Calculations on MgAu$_8$In$_2$ (No. 12) with r2SCAN yield a CIE L* of 89, an a* value of 0.00, a colour coordinate b* of 5 and a metric chroma C*$_{ab}$ of 5.
Calculations on Sn$_3$Ge$_2$Si$_7$ (No. 8) with PET-OMat-S (machine-learned potential) (remark: without LO-TO splitting) yield a highest optical phonon frequency at Γ of 454 cm^-1.
Calculations on Ca$_3$Cu$_2$ (No. 36) with r2SCAN+rVV10 yield a real part of the dielectric function at 633 nm of -10 and an optical dielectric constant (imaginary part, 633 nm) of 6.4.
With r2SCAN, we obtain for TiCoNiIn (F-43m) an electron occupation of the 3d subshell per titanium atom of 2.9, an occupied Ti 3d band center relative to the Fermi level of -2.15 eV, an electron occupation of the 3d subshell per cobalt atom of 7.8, an occupied Co 3d band center relative to the Fermi level of -2.42 eV, an electron occupation of the 3d subshell per nickel atom of 8.8 and an occupied Ni 3d band center relative to the Fermi level of -2.42 eV.
Calculations on LaIr$_5$Si$_2$ (No. 71) with r2SCAN yield an electronic DOS at the Fermi energy of 0.66 per eV per atom.
With r2SCAN+rVV10, we obtain for C$_{18}$S$_2$F$_{10}$ (No. 2) an enthalpy of formation of -0.6 eV per atom.
With r2SCAN+U, we obtain for MgV$_4$O$_8$ (No. 8) a computed bandgap of 0.1 eV.
With r2SCAN+rVV10, we obtain for NaTlB$_2$Br$_8$ (No. 148) an enthalpy of formation of -0.8 eV per atom.